- Ba3VB3O9 [R-3]: HSE06 size of the largest magnetic moment inside any vanadium atomic sphere 1.62 Bohr magnetons